Calculated properties

formula  symmetry  functional  remark  excess enthalpy over a mechanical mixture of Cm Ge5Si3 and Cm Sn5Si3 [meV per atom]
Sn2Ge3Si3  Cm  optB88-vdW  doubtful: it includes the strain energy of another functional's geometry  12.08